FeTiN₂ (Fd3̄m, cubic) by revTPSS -> cell volume V 607.4 Å³, number of formula units Z 16
CdSnSb2 (R3m) by PET-OMat-S (machine-learned potential) -> cell volume V (hexagonal axes, Z = 3) 437.4 Å³
LiRhIn₂ (Fm3̄m, cubic) by GGA-PBE -> cell volume V 276.9 Å³, number of atoms in the cell 16, volume per atom 17.31 Å³
Nd₂Ni₂In (P4/mbm, tetragonal) by GGA-PBE -> cell volume V (10 atoms) 217.2 Å³
SnSi4C (P3m1) by LDA -> cell volume V (12 atoms) 207.6 Å³, volume per atom 17.30 Å³
BNH₅F (Cmc2₁, orthorhombic) by SevenNet-l3i5+D3(BJ) (machine-learned potential) -> cell volume V 253.2 Å³, number of atoms in the cell 32
Y4Mg5 (I4/mmm) by r²SCAN -> cell volume V (Z = 2) 497.9 Å³
TiNiPtAl (F-43m) by GGA-PBEsol -> cell volume V (Z = 4) 220.0 Å³
Pd₂GaS₃ (Cm, monoclinic) by MACE-MPA-0 (machine-learned potential) -> cell volume V 465.2 Å³, number of atoms in the cell 24
MnFe (Pmmn) by LDA -> cell volume V 39.16 Å³, number of formula units Z 2
ScRuZn₅ (P4/mmm, tetragonal) by HSE -> cell volume V (7 atoms) 119.7 Å³
Sn₃S₄Se₂ (Cm, monoclinic) by PBE+D3(BJ) -> cell volume V (18 atoms) 424.0 Å³
MnFe2NiAl4 (R-3m) by r²SCAN -> cell volume V (hexagonal axes) 300.5 Å³, number of formula units Z 3, volume per atom 12.52 Å³
orthorhombic TbCoO₃ by r²SCAN -> cell volume V (Z = 4) 205.4 Å³, volume per atom 10.27 Å³
MgSiN₂ (P6̄m2, hexagonal) by PET-MAD-S 1.6 (machine-learned potential) -> cell volume V (Z = 1) 53.63 Å³
TeOCl2 (Pca21) by r2SCAN+D3(BJ) (remark: doubtful: it relaxed to a cell whose proportions differ from the given one's by over 8%) -> cell volume V (16 atoms) 360.7 Å³